{"compound": "CuMgNi₂O₄ (copper magnesium nickel oxide)", "space_group": "I4/mmm", "method": "r2SCAN+U", "remark": "the magnetic order is undecided", "magnetization M [μ_B/atom]": 0.00}
{"compound": "SrFeSn3", "space_group": "I4mm", "method": "SCAN+rVV10", "magnetization M [μ_B/atom]": 0.38}
{"compound": "TlBaYSi₃O₉", "space_group": "P1̄", "method": "r2SCAN meta-GGA", "magnetization M [μ_B/atom]": 0.00}
{"compound": "Np(PO4)Cl", "space_group": "C2/m", "method": "r2SCAN meta-GGA", "magnetization M [μ_B/atom]": 0.00}
{"compound": "Co-Ni compound CoNi₅", "space_group": "P4/mmm", "method": "HSEsol", "magnetization M [μ_B/atom]": 1.01}
{"compound": "EuNbO₃ (europium niobium oxide)", "space_group": "Imma", "method": "r2SCAN meta-GGA", "magnetization M [μ_B/atom]": 1.36}
{"compound": "VSn2PtSe8", "space_group": "P3m1", "system": "-1.6% uniaxial strain along [0001]", "method": "HSEsol", "magnetization M [μ_B/atom]": 0.09}
{"compound": "Ni-Pd-Au compound NiPd₁₄Au", "space_group": "Amm2", "method": "r2SCAN meta-GGA", "magnetization M [μ_B/atom]": 0.39}
{"compound": "Zr2Fe3Si", "space_group": "P63/mmc", "method": "r2SCAN meta-GGA", "magnetization M [μ_B/atom]": 0.74}
{"compound": "Fe-Co-Ga compound FeCo₄Ga", "space_group": "P3m1", "method": "r2SCAN meta-GGA", "magnetization M [μ_B/atom]": 1.64}
{"compound": "Rb₂NaFeO₄ (rubidium sodium iron oxide)", "space_group": "C2", "method": "r2SCAN+U", "magnetization M [μ_B/atom]": 0.00}
{"compound": "Sr4PtI4", "space_group": "C2/m", "method": "r2SCAN+rVV10", "magnetization M [μ_B/atom]": 0.00}
{"compound": "Sr₃ReO₆ (strontium rhenium oxide)", "space_group": "P2₁/c", "method": "r2SCAN meta-GGA", "magnetization M [μ_B/atom]": 0.10}
{"compound": "CaPd₂Ge₂ (calcium palladium germanide)", "space_group": "I4/mmm", "method": "r2SCAN meta-GGA", "magnetization M [μ_B/atom]": 0.00}
{"compound": "Li2MnGe3O8", "space_group": "R-3m", "method": "r2SCAN+U", "magnetization M [μ_B/atom]": 0.00}
{"compound": "Ba₂PN₃", "space_group": "Cmce", "method": "r2SCAN+rVV10", "magnetization M [μ_B/atom]": 0.00}
{"compound": "lanthanum disilicate (La₂Si₂O₇)", "space_group": "P2₁/c", "method": "HSE06 hybrid DFT", "magnetization M [μ_B/atom]": 0.00}
{"compound": "Y₈C₁₂N₂(N₂)₇(CN₂)₁₂", "space_group": "P3", "method": "r2SCAN+rVV10", "magnetization M [μ_B/atom]": 0.00}
{"compound": "Fe₃NiP₁₀S₂", "space_group": "P1̄", "method": "DFT (PBEsol)", "magnetization M [μ_B/atom]": 0.00}
{"compound": "Zr9C", "space_group": "Pc", "method": "r2SCAN meta-GGA", "magnetization M [μ_B/atom]": 0.00}
{"compound": "calcium trisulfide (CaS₃)", "space_group": "Aea2", "method": "r2SCAN+rVV10", "magnetization M [μ_B/atom]": 0.00}
{"compound": "FeTiSnO6", "space_group": "P21/c", "method": "r2SCAN+U+rVV10", "magnetization M [μ_B/atom]": 0.06}
{"compound": "PdNi2Ga", "space_group": "P4/mmm", "system": "+0.8% biaxial strain in the (110) plane", "method": "HSEsol", "magnetization M [μ_B/atom]": 0.29}
{"compound": "TaNi₅PoSe", "space_group": "Cmmm", "method": "r2SCAN+rVV10", "magnetization M [μ_B/atom]": 0.00}